Computed values

With DFT-PBEsol, we obtain for Pd₉Co₃V₈ (space group No. 8) (remark: doubtful) a unit cell volume of 529.1 Å³ and a number of formula units Z of 2.

With PBEsol+D3(BJ), we obtain for GaCs₆BAs₄ (space group No. 5) a cell volume (Z = 2) of 904.9 Å³ and a volume per atom of 37.70 Å³.